Computed values

Crystal & Symmetry & Functional & Result \\
\hline
delafossite ScCuO2 & R-3m & N12 & cell volume (hexagonal axes) 150.0 Å³; number of atoms in the cell 12 \\
ZnPtO₃ & R3c, #161 & HSE06 hybrid DFT & cell volume (hexagonal axes) 314.2 Å³; number of formula units Z 6 \\
MgMo2O4 & Fd-3m & MS-PBEl & cell volume 628.4 Å³; number of formula units Z 8 \\
ponomarevite (K₄Cu₄OCl₁₀) & - & r2SCAN+U & cell volume (76 atoms) 1894 Å³; volume per atom 24.92 Å³ \\
HfNbC₂ & P4/mmm, #123 & revTPSS & cell volume (4 atoms) 46.76 Å³ \\
KBa3Sr4Ir4Ta4O24 & P-3m1 & r2SCAN meta-GGA & cell volume (Z = 1) 532.0 Å³; volume per atom 13.30 Å³ \\
SnGe6Si & P-42m & HSE06 hybrid DFT & cell volume 191.2 Å³; number of formula units Z 1 \\
WPd₅Cu₄ & P4/mmm, #123 & r2SCAN meta-GGA & cell volume (Z = 1) 136.0 Å³; volume per atom 13.60 Å³ \\
IrNi₃Se₈ & P3̄m1, #164 & rVV10 & cell volume 235.3 Å³; number of formula units Z 1 \\
TaMn₃Pd₁₂ & I4/mmm, #139 & r2SCAN meta-GGA & cell volume (32 atoms) 480.6 Å³ \\
Ba₃GeSe₅ & I4/mcm, #140 & MACE-MPA-0+D3(BJ) (machine-learned potential) & cell volume 1092 Å³; number of formula units Z 4; volume per atom 30.33 Å³ \\
MgTiIrGa & F4̄3m, #216 & DFT (PBEsol) & cell volume (Z = 4) 235.5 Å³ \\